DFT results

Q: What does r²SCAN give for Al3 Pt2 Ru1 [#123]?
A: The states at the Fermi level per eV per atom of its element (Ru 4d) is 0.23, the states at the Fermi level per eV per atom of its element (Pt 5d) is 0.19 and the states at the Fermi level per eV per atom of its element (Al 3p) is 0.15.

Q: What does r²SCAN give for Ga3 Ir4 Y2 Zn1 [#115]?
A: The states at the Fermi level per eV per atom of its element (Y 4d) is 0.47, the states at the Fermi level per eV per atom of its element (Ir 5d) is 0.35, the states at the Fermi level per eV per atom of its element (Zn 3d) is 0.014, the states at the Fermi level per eV per atom of its element (Ga 4s) is 0.054 and the states at the Fermi level per eV per atom of its element (Ga 4p) is 0.32.

Q: What does r²SCAN give for La2Ir3ZnAs4 [P-4m2]?
A: The states at the Fermi level per eV per atom of its element (La 5d) is 0.39, the states at the Fermi level per eV per atom of its element (La 4f) is 0.092, the states at the Fermi level per eV per atom of its element (Ir 5d) is 0.44, the states at the Fermi level per eV per atom of its element (Zn 3d) is 0.011, the states at the Fermi level per eV per atom of its element (As 4s) is 0.046 and the states at the Fermi level per eV per atom of its element (As 4p) is 0.23.

Task: estimate the r²SCAN result for Ge4 Rh2 Y3 [#12].
Answer: states at the Fermi level per eV per atom of its element (Y 4d) 0.76, states at the Fermi level per eV per atom of its element (Rh 4d) 0.52, states at the Fermi level per eV per atom of its element (Ge 4s) 0.023 and states at the Fermi level per eV per atom of its element (Ge 4p) 0.24